Calculations on Mg<sub>4</sub>RhPt<sub>3</sub> [P4/mmm] with DFT-r2SCAN yield a σ<sub>abs</sub>/V for a small spherical nanoparticle in water at λ = 400–700 nm of 22 μm²/μm³ and a σ<sub>abs</sub>/V for a small spherical nanoparticle in water at λ = 700–1350 nm of 3.5 μm²/μm³. With DFT-r2SCAN, we obtain for SrZnIn3 [I4mm] a σ<sub>abs</sub>/V for a small spherical nanoparticle in water at λ = 400–700 nm of 11 μm²/μm³ and a σ<sub>abs</sub>/V for a small spherical nanoparticle in water at λ = 700–1350 nm of 4.4 μm²/μm³. Calculations on PrIrGe<sub>2</sub> [Immm] with DFT-r2SCAN yield a σ<sub>abs</sub>/V for a small spherical nanoparticle in water at λ = 400–700 nm of 12 μm²/μm³ and a σ<sub>abs</sub>/V for a small spherical nanoparticle in water at λ = 700–1350 nm of 6.8 μm²/μm³. Calculations on HfRh4Zn2In [P4/mmm] with DFT-r2SCAN yield a σ<sub>abs</sub>/V for a small spherical nanoparticle in water at λ = 400–700 nm of 13 μm²/μm³ and a σ<sub>abs</sub>/V for a small spherical nanoparticle in water at λ = 700–1350 nm of 4.8 μm²/μm³. With DFT-r2SCAN, we obtain for SrAg<sub>4</sub>Sb<sub>2</sub> [R-3m] a σ<sub>abs</sub>/V for a small spherical nanoparticle in water at λ = 400–700 nm of 12 μm²/μm³ and a σ<sub>abs</sub>/V for a small spherical nanoparticle in water at λ = 700–1350 nm of 1.6 μm²/μm³. With DFT-r2SCAN, we obtain for Sc<sub>2</sub>AuGa [P4/mmm] a σ<sub>abs</sub>/V for a small spherical nanoparticle in water at λ = 400–700 nm of 16 μm²/μm³ and a σ<sub>abs</sub>/V for a small spherical nanoparticle in water at λ = 700–1350 nm of 7.9 μm²/μm³. Calculations on Ti<sub>2</sub>NiZn [P4/mmm] with DFT-r2SCAN yield a σ<sub>abs</sub>/V for a small spherical nanoparticle in water at λ = 400–700 nm of 13 μm²/μm³ and a σ<sub>abs</sub>/V for a small spherical nanoparticle in water at λ = 700–1350 nm of 5.7 μm²/μm³. With DFT-r2SCAN, we obtain for Sr<sub>2</sub>Pt<sub>5</sub>Ga<sub>4</sub> [Fmmm] a σ<sub>abs</sub>/V for a small spherical nanoparticle in water at λ = 400–700 nm of 24 μm²/μm³ and a σ<sub>abs</sub>/V for a small spherical nanoparticle in water at λ = 700–1350 nm of 4.8 μm²/μm³. Calculations on Ba<sub>3</sub>Al<sub>2</sub>SnSi [Imm2] with DFT-r2SCAN yield a σ<sub>abs</sub>/V for a small spherical nanoparticle in water at λ = 400–700 nm of 13 μm²/μm³ and a σ<sub>abs</sub>/V for a small spherical nanoparticle in water at λ = 700–1350 nm of 4.5 μm²/μm³. Calculations on La8P3Te4S [R-3m] with r²SCAN+rVV10 yield a σ<sub>abs</sub>/V for a small spherical nanoparticle in water at λ = 400–700 nm of 8.5 μm²/μm³ and a σ<sub>abs</sub>/V for a small spherical nanoparticle in water at λ = 700–1350 nm of 20 μm²/μm³. With DFT-r2SCAN, we obtain for Rh<sub>3</sub>Ir<sub>2</sub>Pd [P4/mmm] a σ<sub>abs</sub>/V for a small spherical nanoparticle in water at λ = 400–700 nm of 6.9 μm²/μm³ and a σ<sub>abs</sub>/V for a small spherical nanoparticle in water at λ = 700–1350 nm of 1.5 μm²/μm³. Calculations on Fe<sub>2</sub>CrGa [F-43m] with DFT-r2SCAN yield a σ<sub>abs</sub>/V for a small spherical nanoparticle in water at λ = 400–700 nm of 14 μm²/μm³ and a σ<sub>abs</sub>/V for a small spherical nanoparticle in water at λ = 700–1350 nm of 3.8 μm²/μm³. Calculations on CuScGeTe3 [Cmcm] with r²SCAN+rVV10 yield a σ<sub>abs</sub>/V for a small spherical nanoparticle in water at λ = 400–700 nm of 10 μm²/μm³ and a σ<sub>abs</sub>/V for a small spherical nanoparticle in water at λ = 700–1350 nm of 1.7 μm²/μm³. With DFT-r2SCAN, we obtain for HfAu9 [C2/m] a σ<sub>abs</sub>/V for a small spherical nanoparticle in water at λ = 400–700 nm of 17 μm²/μm³ and a σ<sub>abs</sub>/V for a small spherical nanoparticle in water at λ = 700–1350 nm of 4.1 μm²/μm³. Calculations on Sc<sub>6</sub>As<sub>2</sub>P<sub>3</sub>Se [C2/m] with DFT-r2SCAN yield a σ<sub>abs</sub>/V for a small spherical nanoparticle in water at λ = 400–700 nm of 12 μm²/μm³ and a σ<sub>abs</sub>/V for a small spherical nanoparticle in water at λ = 700–1350 nm of 4.9 μm²/μm³. Calculations on W<sub>3</sub>BC [Cmcm] with DFT-r2SCAN yield a σ<sub>abs</sub>/V for a small spherical nanoparticle in water at λ = 400–700 nm of 13 μm²/μm³ and a σ<sub>abs</sub>/V for a small spherical nanoparticle in water at λ = 700–1350 nm of 3.5 μm²/μm³.